Computed values

When strontium platinum silicide (SrPtSi2) (R-3m, No. 166) is calculated with r2SCAN meta-GGA, the Sr 4d PDOS at EF (states/eV/Sr atom) is 0.29, the Pt 5d PDOS at EF (states/eV/Pt atom) is 0.13 and the Si 3p PDOS at EF (states/eV/Si atom) is 0.26.
When strontium silicide (SrSi) (Cmcm, No. 63) is calculated with r2SCAN meta-GGA, the Sr 4d PDOS at EF (states/eV/Sr atom) is 0.50 and the Si 3p PDOS at EF (states/eV/Si atom) is 0.22.
When LaRuAl11 (C2/m) is calculated with r2SCAN meta-GGA, the La 5d PDOS at EF (states/eV/La atom) is 0.54, the La 4f PDOS at EF (states/eV/La atom) is 0.16, the Ru 4d PDOS at EF (states/eV/Ru atom) is 0.55 and the Al 3p PDOS at EF (states/eV/Al atom) is 0.22.
When MoFePt6 (P4/mmm) is calculated with r2SCAN meta-GGA, the Mo 4d PDOS at EF (states/eV/Mo atom) is 1.74, the Fe 3d PDOS at EF (states/eV/Fe atom) is 1.01 and the Pt 5d PDOS at EF (states/eV/Pt atom) is 0.54.
When Sc2AgAl2 (P4/mbm) is calculated with r2SCAN meta-GGA, the Sc 3d PDOS at EF (states/eV/Sc atom) is 1.13, the Ag 4d PDOS at EF (states/eV/Ag atom) is 0.074 and the Al 3p PDOS at EF (states/eV/Al atom) is 0.31.
We ran r2SCAN meta-GGA on the Pd-Au-Zn compound PdAu2Zn7 (P3m1, No. 156) and found that its Pd 4d PDOS at EF (states/eV/Pd atom) is 0.14, its Au 5d PDOS at EF (states/eV/Au atom) is 0.063 and its Zn 3d PDOS at EF (states/eV/Zn atom) is 0.006.
We ran r2SCAN+rVV10 on Nb2PtSe4S2 (C2/m, No. 12) and found that its Pt 5d PDOS at EF (states/eV/Pt atom) is 0.12, its Nb 4d PDOS at EF (states/eV/Nb atom) is 0.32, its Se 4p PDOS at EF (states/eV/Se atom) is 0.075 and its S 3p PDOS at EF (states/eV/S atom) is 0.063.
When the La-Au-In compound La4AuIn12 (Im-3m, No. 229) is calculated with r2SCAN meta-GGA, the La 5d PDOS at EF (states/eV/La atom) is 0.56, the La 4f PDOS at EF (states/eV/La atom) is 0.16, the Au 5d PDOS at EF (states/eV/Au atom) is 0.094, the In 5s PDOS at EF (states/eV/In atom) is 0.090 and the In 5p PDOS at EF (states/eV/In atom) is 0.26.
When the Hf-Ag-Zn compound HfAg2Zn9 (R-3m, No. 166) is calculated with r2SCAN meta-GGA, the Hf 5d PDOS at EF (states/eV/Hf atom) is 1.60, the Ag 4d PDOS at EF (states/eV/Ag atom) is 0.035 and the Zn 3d PDOS at EF (states/eV/Zn atom) is 0.009.
We ran r2SCAN meta-GGA on PtCu5Zn4 (C2/m) and found that its Pt 5d PDOS at EF (states/eV/Pt atom) is 0.27, its Cu 3d PDOS at EF (states/eV/Cu atom) is 0.096 and its Zn 3d PDOS at EF (states/eV/Zn atom) is 0.007.
When the Ni-Pd-Pt compound Ni5PdPt6 (Cmmm, No. 65) is calculated with r2SCAN meta-GGA, the Ni 3d PDOS at EF (states/eV/Ni atom) is 1.13, the Pd 4d PDOS at EF (states/eV/Pd atom) is 0.65 and the Pt 5d PDOS at EF (states/eV/Pt atom) is 0.56.
We ran r2SCAN meta-GGA on Sc2Mg3Ga3 (Pm) and found that its Sc 3d PDOS at EF (states/eV/Sc atom) is 0.81, its Ga 4s PDOS at EF (states/eV/Ga atom) is 0.043 and its Ga 4p PDOS at EF (states/eV/Ga atom) is 0.32.
When the Nb-Al-Sn compound Nb12AlSn3 (Pmmm, No. 47) is calculated with r2SCAN meta-GGA, the Nb 4d PDOS at EF (states/eV/Nb atom) is 1.56, the Al 3p PDOS at EF (states/eV/Al atom) is 0.53, the Sn 5s PDOS at EF (states/eV/Sn atom) is 0.036 and the Sn 5p PDOS at EF (states/eV/Sn atom) is 0.36.
We ran r2SCAN meta-GGA on the Rh-Ir-Zn-In compound RhIrZnIn (F-43m, No. 216) and found that its Rh 4d PDOS at EF (states/eV/Rh atom) is 0.41, its Ir 5d PDOS at EF (states/eV/Ir atom) is 0.41, its Zn 3d PDOS at EF (states/eV/Zn atom) is 0.012, its In 5s PDOS at EF (states/eV/In atom) is 0.025 and its In 5p PDOS at EF (states/eV/In atom) is 0.13.
We ran r2SCAN meta-GGA on Sc6Zn2ON (Fm-3m, No. 225) and found that its Sc 3d PDOS at EF (states/eV/Sc atom) is 0.61, its Zn 3d PDOS at EF (states/eV/Zn atom) is 0.015, its O 2p PDOS at EF (states/eV/O atom) is 0.010 and its N 2p PDOS at EF (states/eV/N atom) is 0.012.
When the Mg-Al compound MgAl2 (P63/mmc, No. 194) is calculated with r2SCAN meta-GGA, the Al 3p PDOS at EF (states/eV/Al atom) is 0.29.
When the Mg-Au-Ga compound Mg2Au5Ga (I4/mmm, No. 139) is calculated with r2SCAN meta-GGA, the Au 5d PDOS at EF (states/eV/Au atom) is 0.070, the Ga 4s PDOS at EF (states/eV/Ga atom) is 0.069 and the Ga 4p PDOS at EF (states/eV/Ga atom) is 0.43.
We ran r2SCAN meta-GGA on Sc2SbN (P4/nmm, No. 129) and found that its Sc 3d PDOS at EF (states/eV/Sc atom) is 0.11, its Sb 5s PDOS at EF (states/eV/Sb atom) is 0.002, its Sb 5p PDOS at EF (states/eV/Sb atom) is 0.13 and its N 2p PDOS at EF (states/eV/N atom) is 0.032.
We ran r2SCAN meta-GGA on the Hf-Cr-Ga compound HfCrGa2 (Pnma, No. 62) and found that its Hf 5d PDOS at EF (states/eV/Hf atom) is 0.65, its Cr 3d PDOS at EF (states/eV/Cr atom) is 0.68, its Ga 4s PDOS at EF (states/eV/Ga atom) is 0.025 and its Ga 4p PDOS at EF (states/eV/Ga atom) is 0.18.
We ran r2SCAN+rVV10 on tantalum telluride (TaTe3) (P21/m, No. 11) and found that its Ta 5d PDOS at EF (states/eV/Ta atom) is 0.30, its Te 5s PDOS at EF (states/eV/Te atom) is 0.007 and its Te 5p PDOS at EF (states/eV/Te atom) is 0.17.
When the Mo-Ni-Zn compound MoNi6Zn (Pmm2, No. 25) is calculated with r2SCAN meta-GGA, the Mo 4d PDOS at EF (states/eV/Mo atom) is 1.16, the Ni 3d PDOS at EF (states/eV/Ni atom) is 0.65 and the Zn 3d PDOS at EF (states/eV/Zn atom) is 0.019.
We ran r2SCAN meta-GGA on Cu5Zn2Al2 (C2/m) and found that its Cu 3d PDOS at EF (states/eV/Cu atom) is 0.062, its Zn 3d PDOS at EF (states/eV/Zn atom) is 0.008 and its Al 3p PDOS at EF (states/eV/Al atom) is 0.34.
We ran r2SCAN+U+rVV10 on cesium silver molybdenum chloride (CsAg2MoCl8) (P-1, No. 2) and found that its Ag 4d PDOS at EF (states/eV/Ag atom) is 0.51, its Mo 4d PDOS at EF (states/eV/Mo atom) is 0.098 and its Cl 3p PDOS at EF (states/eV/Cl atom) is 0.19.
When the Ni-Pd compound NiPd5 (P4/mmm, No. 123) is calculated with r2SCAN meta-GGA, the Ni 3d PDOS at EF (states/eV/Ni atom) is 1.01 and the Pd 4d PDOS at EF (states/eV/Pd atom) is 1.04.
We ran r2SCAN meta-GGA on NdCu9Sn4 (I4/mcm) and found that its Nd 5d PDOS at EF (states/eV/Nd atom) is 0.66, its Cu 3d PDOS at EF (states/eV/Cu atom) is 0.063, its Sn 5s PDOS at EF (states/eV/Sn atom) is 0.045 and its Sn 5p PDOS at EF (states/eV/Sn atom) is 0.26.
When the Sc-Ti-Co compound ScTi4Co5 (P4/mmm, No. 123) is calculated with r2SCAN meta-GGA, the Sc 3d PDOS at EF (states/eV/Sc atom) is 0.35, the Ti 3d PDOS at EF (states/eV/Ti atom) is 0.68 and the Co 3d PDOS at EF (states/eV/Co atom) is 0.18.
We ran r2SCAN meta-GGA on ScPd6As (P4/mmm) and found that its Sc 3d PDOS at EF (states/eV/Sc atom) is 0.17, its Pd 4d PDOS at EF (states/eV/Pd atom) is 0.21, its As 4s PDOS at EF (states/eV/As atom) is 0.018 and its As 4p PDOS at EF (states/eV/As atom) is 0.50.
We ran r2SCAN+rVV10 on Dy4BIBr4 (C2/m, No. 12) and found that its Dy 5d PDOS at EF (states/eV/Dy atom) is 0.84, its B 2p PDOS at EF (states/eV/B atom) is 0.088, its I 5p PDOS at EF (states/eV/I atom) is 0.095 and its Br 4p PDOS at EF (states/eV/Br atom) is 0.034.
When the Zr-V-W compound Zr2V3W (R-3m, No. 166) is calculated with r2SCAN meta-GGA, the Zr 4d PDOS at EF (states/eV/Zr atom) is 1.14, the V 3d PDOS at EF (states/eV/V atom) is 1.38 and the W 5d PDOS at EF (states/eV/W atom) is 0.37.
We ran r2SCAN meta-GGA on the Mg-Ti-Pd compound MgTi3Pd12 (P4/mmm, No. 123) and found that its Ti 3d PDOS at EF (states/eV/Ti atom) is 0.49 and its Pd 4d PDOS at EF (states/eV/Pd atom) is 0.33.
We ran r2SCAN meta-GGA on Ga14AlSn (P4/mmm) and found that its Ga 4s PDOS at EF (states/eV/Ga atom) is 0.13, its Ga 4p PDOS at EF (states/eV/Ga atom) is 0.26, its Al 3p PDOS at EF (states/eV/Al atom) is 0.23, its Sn 5s PDOS at EF (states/eV/Sn atom) is 0.11 and its Sn 5p PDOS at EF (states/eV/Sn atom) is 0.34.
We ran r2SCAN meta-GGA on calcium cobalt boride (CaCo12B6) (R-3m, No. 166) and found that its Ca 3d PDOS at EF (states/eV/Ca atom) is 0.13, its Co 3d PDOS at EF (states/eV/Co atom) is 0.71 and its B 2p PDOS at EF (states/eV/B atom) is 0.15.